Computed values

Ta₅SnAs₄ [No. 80], element: Sn
functional: a learned potential, harmonic, on a structure that the potential relaxed and DFT didn't
ω_upper/ω_lower of the lowest phonon gap (MLIP, 1 if none): 1.09
EZP (ML potential): 32.5 meV atom⁻¹
vibrational entropy at 298 K from a machine-learning potential: 321 J/(mol K)
Sn-projected average phonon frequency ⟨ω⟩ (ML potential): 182 cm⁻¹
one-dimensional root-mean-square displacement of tin at 298 K (MLIP): 0.062 Å